Computed values

| formula | symmetry | theory | remark | net magnetic moment [μB per formula unit] |
|---|---|---|---|---|
| monoclinic Fe₂P₂O₇ | C2/m | mTASK | other calculations of this phase find no net moment | 8.00 |
| rhombohedral gold indium selenide (AuInSe₂) | R-3m | r2SCAN+rVV10 | - | 0.00 |
| MnW2Cl10 | C2/c | r2SCAN+U+rVV10 | - | 0.00 |
| tetragonal hafnium vanadium germanide (HfVGe) | I4/mmm | r²SCAN | - | 0.00 |
| orthorhombic GaOBr | Pca2₁ | r2SCAN+D4 | - | 0.00 |
| cubic CsMnF₃ | Pm-3m | HSEsol | - | 0.00 |
| orthorhombic intermetallic Ba₆Pt | Pnma | r²SCAN | - | 0.00 |
| monoclinic magnesium tungsten oxide (Mg₂WO₆) | C2/c | r2SCAN+U | the magnetic order is undecided | 0.00 |
| tetragonal intermetallic La₇Co₄Ni₁₂ | I-42m | GGA-PBE | another spin order may be lower | 3.70 |
| EuZn | P4/mmm | GGA-PBEsol | - | 0.00 |
| triclinic magnesium chromium tantalum oxide (Mg₂CrTa₂O₈) | P-1 | r2SCAN+U | - | 0.00 |
| LaRu2B2 | Fddd | r2SCAN+rVV10 | - | 0.00 |
| rhombohedral intermetallic ZrTi₂Ni₉ | R-3m | r²SCAN | - | 0.00 |
| tetragonal intermetallic Sc₃Ti₃W₂Zn₄ | I4/mmm | LDA | - | 0.47 |
| orthorhombic potassium niobium oxide (KNb₂O₄) | Pmmn | r²SCAN | the magnetic order is undecided | 0.25 |
| monoclinic barium plutonium niobium oxide (Ba₂PuNbO₆) | C2/m | r²SCAN | - | 5.0 |
| CuMg2Nb2O8 | C2/c | r²SCAN | - | 0.00 |
| hexagonal intermetallic TaCu₂ | P6/mmm | r²SCAN | - | 0.00 |
| Zr2CuSi2PSe | P4/nmm | r²SCAN | - | 0.00 |
| orthorhombic intermetallic DyNiSn | Pnma | r²SCAN | 4f moments left out | 0.00 |
| orthorhombic indium gallium arsenide (InGa₃As₄) | Pmn2₁ | r²SCAN | - | 0.00 |
| tetragonal intermetallic NaTl₃ | I4/mmm | r²SCAN | - | 0.00 |
| hexagonal intermetallic Hf₂Ta₂Al₃ | P6/mmm | r²SCAN | - | 0.00 |
| SnS2 | Fd-3m | HSE | - | 0.00 |